{"formula": "ordered ZnSn₀.₅Si₀.₅N₂", "sg": "Pmn2₁, #31", "xc": "HSE06 hybrid DFT", "BTE-calculated a-axis lattice thermal conductivity κ_L at room temperature at the HSE06 level [W/mK]": 42.01, "lattice thermal conductivity along the b axis at room temperature from the Boltzmann transport equation with HSE06 [W/mK]": 34.57, "κ_L along c at room temperature (HSE06, phonon BTE) [W/mK]": 43.43, "phonon mean free path at which the normalized cumulative κ_L reaches 0.5 (BTE with HSE06, T = 300 K) [nm]": 399.3, "isotopically pure mean κ_L at room temperature (HSE06, BTE) [W/mK]": 43.41, "τ_4ph⁻¹/τ_tot⁻¹ for heat-carrying phonons at room temperature (HSE06, Boltzmann equation) [%]": 3.4}
{"formula": "Ag1 Po1 Tl1", "sg": "Pnma, #62", "xc": "r²SCAN+rVV10", "average volume of silver atoms by Bader partitioning [Å^3]": 22.6, "average volume of thallium atoms by Bader partitioning [Å^3]": 30.2, "average volume of polonium atoms by Bader partitioning [Å^3]": 35.2}
{"formula": "Rh4Cu3Ge", "sg": "I4/mmm", "xc": "r²SCAN with spin–orbit coupling", "MAE per unit volume [MJ/m³]": 0.067, "spin magnetisation [T]": 0.15}
{"formula": "S2 Se1 Si1 Y4", "sg": "P2/m, #10", "xc": "r2SCAN meta-GGA", "average Bader charge of Y [e]": 1.75, "average Bader charge of Si [e]": -2.17, "average Bader charge of Se [e]": -1.55, "average Bader charge of S [e]": -1.63}
{"formula": "B2O3", "sg": "C2/m", "xc": "r²SCAN+rVV10 shifted to the HSE06 gap", "refractive index at 589 nm at 30° to the c axis": 1.53, "refractive index at 589 nm in a direction 25° from the a axis": 1.63, "index of refraction for b-polarized light (589 nm)": 1.68, "observed": "B2O3 (phase not stated): refractive index = 1.648 (at 589 nm, in the basal plane)"}
{"formula": "Ag1 Ho1 S4 Zr1", "sg": "Imma, #74", "xc": "r2SCAN meta-GGA", "CBM effective mass [m_e]": 0.44}
{"formula": "K2PbSnBi2", "sg": "P3m1", "xc": "DFT-LDA", "elastic modulus C44 [GPa]": 14.76, "ν_H": 0.257, "longitudinal wave speed c_L in a polycrystal [km s⁻¹]": 2.539, "shear sound speed (polycrystalline) [km s⁻¹]": 1.453, "elastic-constant Debye temperature T_D [K]": 145.4}
{"formula": "LaAg12", "sg": "I4/mmm", "xc": "r2SCAN meta-GGA", "plasma frequency ω_p [eV]": 4.25, "root mean square (RMS) electron velocity on the Fermi surface [×10⁵ m/s]": 6.48, "figure of merit ρ_0λ [×10⁻¹⁶ Ω m²]": 18.8, "smallest intraband plasma frequency [eV]": 3.48, "max. plasma freq. [eV]": 4.59, "best-axis ρλ [×10⁻¹⁶ Ω m²]": 16.5}
{"formula": "enargite-type copper thiophosphate", "xc": "r2SCAN meta-GGA", "ε(0)": 9.9}
{"formula": "Hf2 Nb1 Sb1", "sg": "P4/mmm, #123", "xc": "RPA@r²SCAN", "enthalpy of formation [eV per atom]": -0.38}
{"formula": "Cr1 Cs2 S4 V1", "sg": "Fddd, #70", "xc": "r²SCAN+rVV10", "hole effective mass along a [m_e]": 1.1, "effective hole mass parallel to b [m_e]": 2.9, "effective mass of holes in the c direction [m_e]": 3.4}
{"formula": "Heusler TiCo₂Al", "sg": "Fm3̄m, #225", "case": "+3.6% biaxial strain parallel to (001)", "xc": "PBEsol+DMFT", "largest paramagnetic-state d-shell local moment at long times [μ_B]": 0.372, "max. d-shell μ_inst [μ_B]": 1.585, "ratio of the quasiparticle effective mass to the band mass": 1.761}